Simulation summary

r2SCAN+U run on K3UNb2O9 (P-3m1) finished: magnetisation = 0.056 T
DFT (r2SCAN) run on alpha-terbium metaborate finished: elastic constant (C11) = 213 GPa, elastic constant (C12) = 60.4 GPa, elastic constant (C13) = 119 GPa, elastic constant (C22) = 214 GPa, elastic constant (C23) = 139 GPa, elastic constant (C33) = 245 GPa
DFT (r2SCAN) run on MnNi6Al5 (Cmmm) finished: shear modulus = 75.5 GPa, Young's modulus = 197 GPa, Poisson ratio = 0.31, density = 6.34 g/cm³, hydrostatic bulk modulus = 172 GPa, universal anisotropy index = 3.1
DFT (r2SCAN) run on BaPd2GaAl2 (Cmcm) finished: quadrupole coupling size (Pd) = 87.6 MHz, highest NQR line (Pd) = 24.7 MHz, field gradient Vzz (Ga) = -5.50 ×10²¹ V/m², field gradient's asymmetry (Ga) = 0.40, quadrupole coupling size (Ga) = 22.7 MHz, highest NQR line (Ga) = 11.7 MHz